Computed values

## GeO2, C migration by the interstitial mechanism, α-quartz, charge 0
RPA+ on HSE06's orbitals results
remark: this method missed its lab check
migration energy along the [0 0 1] direction: 2.99 eV

## zinc blende gallium antimonide, Be interstitial migration, charge state +2
DFT (r2SCAN) results
remark: r2SCAN's barrier changed by +0.40 eV from the smaller supercell to the larger, so it may not be converged in the cell's size
migration barrier in all three dimensions: 0.36 eV

## BN in F-43m, As migration by the interstitial mechanism, zinc-blende, charge +5
DFT (r2SCAN) results
remark: In r2SCAN a form with the displaced host atom further from the guest, or the host further rearranged, lies up to 1.0 eV below the lowest compact form
energy barrier for three-dimensional migration: 7.20 eV

## diamond-cubic silicon, As–vacancy pair moving on the Si sublattice, charge state 0, unpaired electrons: 1
hybrid DFT (HSE06) results
energy barrier for three-dimensional migration: 1.30 eV
max. ETS over solute jumps: 1.30 eV

## wurtzite aluminum nitride, Si–vacancy pair moving on the Al sublattice, charge state -2
hybrid DFT (HSE06) results
2D migration barrier in the (0 0 1) plane: 3.36 eV
max. ETS over solute jumps: 3.36 eV

## rutile tin dioxide, Pt interstitial migration, charge state +2
hybrid DFT (HSE06) results
migration energy along [0 0 1]: 1.15 eV

## GaN, Br migration by the interstitial mechanism, wurtzite, charge +1
RPA+ on HSE06's orbitals results
remark: In r2SCAN a form with the displaced host atom further from the guest, or the host further rearranged, lies up to 0.2 eV below the lowest compact form; this method missed its lab check
migration energy barrier Em within the (0 0 1) plane: 1.07 eV